First-principles data

La2RhIr3As4 (P-4m2, no. 115) was studied in r2SCAN, where its net magnetic moment equals 0.56 μB/formula unit. Within r2SCAN, Li2TeO4 (P4122) is found to have a net magnetic moment of 0.00 μB per formula unit. Pr2CoNiC2 (I41/amd, no. 141) was studied in r2SCAN (remark: 4f moments left out), where its total magnetic moment per formula unit equals 0.9 μB. Within r2SCAN, LiAl(SeO4)2 (C2, no. 5) is found to have a total spin moment per formula unit of 0.00 μB.